First-principles data

Task: estimate the r2SCAN result for GaAgCa₃ (space group No. 63).
Answer: avg. Bader vol. (Ca) 17.9 Å³, avg. Bader vol. (Ag) 43.7 Å³ and avg. Bader vol. (Ga) 43.4 Å³